DFT results

ClErS (Pmmn) by r2SCAN+rVV10 => bulk elastic modulus 32 GPa
GeMgSr (Pnma), (001) slab, Sr-terminated, with Ge beneath by r²SCAN => E_CBM − ESS (lowest unoccupied surface state) 0.16 eV, directionally averaged tensile surface stress 0.6 N/m